Calculated properties

Within HISS, HfVZrCrN4 in Pmm2 is found to have a unit cell volume (8 atoms) of 84.74 Å³.

BaZnO2 in P4/nmm was studied in SevenNet-l3i5 (machine-learned potential), where its unit cell volume equals 126.4 Å³ and its number of formula units Z equals 2.